Simulation summary

trigonal In5 N6 Y1 in P31m, temperature: 300, grain: 50 / r²SCAN / κph ∥ c (300 K, BTE, r2SCAN) 55.87 W/mK / bulk-normalised phonon thermal conductivity κph/κph,bulk at grain size d = 50 nm and T = 300 K (r2SCAN) 31 %
monoclinic Be3 O7 Si2 in P21, temperature: 300 / r²SCAN / κph ∥ c (300 K, BTE, r2SCAN) 29.16 W/mK
zinc-blende cadmium(II) telluride, temperature: 300 / r2SCAN+rVV10 / κph ∥ c (300 K, BTE, r2SCAN) 5.51 W/mK; vs expt.: thermal conductivity = 6.28 W/(m K)
orthorhombic Be1 Ge1 N2 in Pna21, temperature: 300 / r²SCAN / κph ∥ c (300 K, BTE, r2SCAN) 68.51 W/mK